When InGaAs2 (space group P3m1) is calculated with DFT-r2SCAN, the cell volume V is 102.4 Å³, the number of formula units Z is 1 and the volume per atom is 25.59 Å³.

When rhombohedral Be2CdZn2Se5 (space group R3m) is calculated with r2SCAN+SOC, the unit cell volume (hexagonal axes) is 647.6 Å³ and the number of atoms in the cell is 30.

We ran DFT-r2SCAN on tetragonal ScHf3Rh12 (space group P4/mmm) and found that its volume of the conventional unit cell (Z = 1) is 239.4 Å³.

When Be5NbO6 (space group C2/m) is calculated with HISS, the conventional cell volume (24 atoms) is 189.7 Å³.

When BaLa2Co (space group R-3m) is calculated with DFT-r2SCAN, the unit cell volume (hexagonal axes) is 451.6 Å³ and the number of atoms in the cell is 12.

We ran DFT-r2SCAN on CsNb4O10 (space group C2/m) and found that its unit-cell volume (30 atoms) is 523.8 Å³ and its volume per atom is 17.46 Å³.

We ran DFT-r2SCAN on rhombohedral Zn4Be3Se3Te4 (space group R3m) and found that its unit cell volume (hexagonal axes) is 987.3 Å³ and its number of atoms in the cell is 42.

We ran DFT-PBEsol on trigonal VCrGeC (space group P-3m1) and found that its conventional cell volume (8 atoms) is 89.44 Å³.

We ran DFT-r2SCAN on tetragonal Nb5Ga2Ge (space group I4/mcm) and found that its volume of the conventional unit cell is 537.0 Å³, its number of atoms in the cell is 32 and its volume per atom is 16.78 Å³.

When trigonal PdCo2Si6 (space group P-3m1) is calculated with rev-vdW-DF2, the unit-cell volume is 124.2 Å³ and the number of atoms in the cell is 9.

We ran DFT-r2SCAN on monoclinic Cu2ZrO3 (space group P21/c) and found that its unit-cell volume (Z = 8) is 628.8 Å³.

When K2TeI2Br2 (space group P42/mnm) is calculated with PET-OMAD-S (machine-learned potential), the conventional cell volume is 534.9 Å³ and the number of atoms in the cell is 14.